{"compound": "Cd4AlPTe4", "space_group": "#113", "method": "r²SCAN+rVV10", "formation energy per atom [eV/atom]": -0.51}